Calculated properties

crystal, space group, theory, result
Ga₃SiCN₃, "Pm, #6", GGA-PBEsol, unit cell volume (Z = 1) 88.20 Å³; volume per atom 11.03 Å³
C₂H₆N₄S₂, "P2₁/c, #14", rVV10, cell volume V 296.6 Å³; number of formula units Z 2
Er₂Rh₃Ge, "R3̄m, #166", r2SCAN meta-GGA, cell volume V (hexagonal axes) 310.7 Å³; number of formula units Z 3
LiZrIrNi, "F4̄3m, #216", r2SCAN meta-GGA, unit cell volume (Z = 4) 235.5 Å³
Fe₃In, "Pm3̄n, #223", GGA-PBEsol, conventional cell volume 106.8 Å³; number of atoms in the cell 8; volume per atom 13.35 Å³
InGa₂As₃, "P3m1, #156", GGA-PBE, unit cell volume (6 atoms) 154.5 Å³
Sc2SbPO6, R3m, SevenNet-0 (machine-learned potential), "unit-cell volume (hexagonal axes, Z = 3) 448.8 Å³"
ZnO, F-43m, r2SCAN meta-GGA, cell volume V (Z = 4) 94.94 Å³
Zr₂TaIr, "P4₂/mmc, #131", HSE06 hybrid DFT, unit cell volume (8 atoms) 148.3 Å³
Hf4Nb4InSn, Cmmm, r2SCAN meta-GGA, unit cell volume 403.9 Å³; number of formula units Z 2; volume per atom 20.20 Å³
Ba₇SrZn₄S₁₂, "Pm, #6", PET-MAD-S 1.6+D3(BJ) (machine-learned potential), unit cell volume 621.9 Å³; number of formula units Z 1
MgSb₄Te₇, "P3̄m1, #164", r2SCAN meta-GGA, unit cell volume (12 atoms) 395.9 Å³
BiI3, R-3c, r2SCAN+rVV10, volume of the conventional unit cell (hexagonal axes) 1000 Å³; number of formula units Z 6
RbNbSe₃, "Cmc2₁, #36", r2SCAN meta-GGA, unit cell volume (20 atoms) 591.6 Å³; volume per atom 29.58 Å³
Sc₂NiB₄, "Ibam, #72", SevenNet-l3i5 (machine-learned potential), unit cell volume 343.9 Å³; number of formula units Z 4; volume per atom 12.28 Å³
ZrTaZn, Imma, HSE06 hybrid DFT, unit cell volume 226.1 Å³; number of formula units Z 4; volume per atom 18.84 Å³